DFT results

| Formula | Symmetry | System | Method | Remark | Result |
|---|---|---|---|---|---|
| cesium nickel hydride (CsNiH₃) | P6₃/mmc, No. 194 | - | r²SCAN | - | E_hull 0.0 meV atom⁻¹; energy of cohesion 2.73 eV atom⁻¹; density 4.17 g/cc |
| lutetium nickel zinc oxide (Lu₂NiZnO₆) | C2/m, No. 12 | in the unit cell of La₂NiZnO₆ | HSE06 | - | calculated min. direct gap 2.569 eV |
| amorphous AlNbO4 on 4H-SiC | - | - | r²SCAN | a learned potential made the glass | insulator mass density ρ 3.38 g/cc; relative permittivity of the insulating film at optical frequencies 3.22 |
| MgCo4Ge6 | I-42m | - | r²SCAN | - | bulk elastic modulus 142 GPa |
| Mg2S2Cl3 | P-1 | - | derived from HSE06, and from the study of self-trapping (r2SCAN+rVV10, with the carrier's self-interaction removed), with any spin-orbit correction | - | calculated energy gap, corrected for any spin-orbit coupling, minus the depth of the self-trapped hole (STH) state measured from the VBM 1.65 eV |
| hafnium aluminum germanide (Hf₂Al₃Ge₂) | C2/m, No. 12 | - | r²SCAN | - | Ge 4p electron count per atom (filled states) 2.8; germanium 4p band centre (filled states only, Fermi level at zero) -3.39 eV |
| Sc₂O₂Te | P6₃/mmc, No. 194 | - | r²SCAN | - | calculated band gap 0.00 eV |
| Na₂ZrGeS₅ | Cmc2₁, No. 36 | - | r2SCAN shifted to the HSE06 gap | - | calculated offset of the absorption onset above the band gap 0.08 eV; energy at which direct absorption first reaches 10 per micrometre 3.34 eV; α at 589 nm (direct transitions only) 1.1 per μm; maximum theoretical PV efficiency for a 0.5-micrometer-thick absorber (direct absorption only) 17.5 % |